First-principles data

Calculations on NaMgCrF6 in P-31c with r2SCAN with spin–orbit coupling yield a chromium orbital moment m_orb for S ∥ c of -0.026 μB and a Cr orbital magnetic moment (spin quantization axis along [1 −1 0]) of -0.025 μB.